formula  symmetry  system  theory  result
tetragonal Ce2Th3O9 (cerium thorium oxide)  I-4m2  -  HSE06 hybrid DFT  calculated energy gap 1.95 eV
Li21Fe4O16  C2  -  r2SCAN+U  net spin moment 0.46 μ_B/atom
monoclinic Na2Cd(SO4)2  C2/c  -  r2SCAN meta-GGA  r²SCAN bandgap excluding SOC 4.79 eV
K2S(110) (Fm-3m)/Cr2O3(01-12) (R-3c) interface  -  -  r2SCAN+rVV10 with HSE06 band edges  valence-band edge of K2S above that of Cr2O3 0.720 eV; conduction-band edge of K2S above that of Cr2O3 -0.469 eV
orthorhombic MgSc2S3 (magnesium scandium sulfide)  Immm  -  r2SCAN meta-GGA  K_0 96 GPa
orthorhombic BaZnOSe  Cmcm  hole transport  r2SCAN+SOC  Seebeck coefficient at 900 K and a carrier concentration of 1e+18 cm⁻³ 630 uV/K; Seebeck coefficient at 900 K and a carrier concentration of 1e+19 cm⁻³ 433 uV/K; Seebeck coefficient at 900 K and a carrier concentration of 1e+20 cm⁻³ 243 uV/K; Seebeck coefficient at 900 K and a carrier concentration of 1e+21 cm⁻³ 96 uV/K
hexagonal Ti5Ga intermetallic  P-62m  -  r2SCAN meta-GGA  average Ti Bader charge 0.30 e; average Ga Bader charge -1.48 e
NaP3O8  C2/m  -  HSE06 hybrid DFT  optical absorption threshold at 10 per micron 8.597 eV; spectral reflectance at 589 nm 4.703 %; optical constant n at 589 nm 1.554; optical extinction coefficient at a wavelength of 589 nm 0.000; optical constant n at 193 nm 1.668; optical extinction coefficient at a wavelength of 193 nm 0.000